First-principles data

Formula; Space group; Method; Result
Ag2Au3Zn2; C2/m; r²SCAN; "energy above hull (E_hull) 43 meV/atom; cohesive energy of the solid 2.83 eV/atom; N(EF) 0.24 per eV per atom; unrenormalised electronic heat capacity coefficient 3.99 mJ/(mol K²); density 13.48 g/cc; SOC-corrected formation energy -0.126 eV/atom"
Fe7Ge4; P-6m2; r²SCAN; "energy above hull (E_hull) 108 meV/atom; cohesive energy of the solid 4.34 eV/atom; N(EF) 0.46 per eV per atom; unrenormalised electronic heat capacity coefficient 11.9 mJ/(mol K²); density 7.84 g/cc"
Ba2Pt2Sn; C2/c; r²SCAN; "energy above hull (E_hull) 49 meV/atom; cohesive energy of the solid 4.62 eV/atom; N(EF) 0.63 per eV per atom; unrenormalised electronic heat capacity coefficient 7.45 mJ/(mol K²); density 9.46 g/cc; SOC-corrected formation energy -0.850 eV/atom"
Nb3W4Mo; P4/mmm; r²SCAN; "energy above hull (E_hull) 35 meV/atom; cohesive energy of the solid 7.14 eV/atom; N(EF) 0.47 per eV per atom; unrenormalised electronic heat capacity coefficient 8.80 mJ/(mol K²); density 13.93 g/cc; SOC-corrected formation energy -0.033 eV/atom"
ordered Ba0.5Ca0.5PdAs; P-3m1; r²SCAN; "energy above hull (E_hull) 7 meV/atom; cohesive energy of the solid 4.07 eV/atom; N(EF) 0.66 per eV per atom; unrenormalised electronic heat capacity coefficient 4.65 mJ/(mol K²); density 6.31 g/cc"
CuNiIrS4; Imma; r²SCAN; "energy above hull (E_hull) 0.0 meV/atom; cohesive energy of the solid 4.41 eV/atom; N(EF) 0.29 per eV per atom; unrenormalised electronic heat capacity coefficient 4.76 mJ/(mol K²); density 6.43 g/cc; SOC-corrected formation energy -0.480 eV/atom"
Ti3SiN; Cmcm; r²SCAN; "energy above hull (E_hull) 0.0 meV/atom; cohesive energy of the solid 5.99 eV/atom; N(EF) 0.46 per eV per atom; unrenormalised electronic heat capacity coefficient 5.45 mJ/(mol K²); density 4.74 g/cc"
Ti5FeSn3; Pbcm; r²SCAN; "energy above hull (E_hull) 0.0 meV/atom; cohesive energy of the solid 4.58 eV/atom; N(EF) 0.64 per eV per atom; unrenormalised electronic heat capacity coefficient 13.59 mJ/(mol K²); density 6.73 g/cc; SOC-corrected formation energy -0.371 eV/atom"